First-principles data

Zn2CrN3 [#36]
functional: r2SCAN
isochoric molar heat capacity at 50 K: 17.4 J/(mol K)
isochoric molar heat capacity at 100 K: 47.4 J/(mol K)
isochoric molar heat capacity at 200 K: 88.8 J/(mol K)
isochoric molar heat capacity at 298 K: 112.2 J/(mol K)
isochoric molar heat capacity at 600 K: 138.0 J/(mol K)
isochoric molar heat capacity at 1000 K: 145.2 J/(mol K)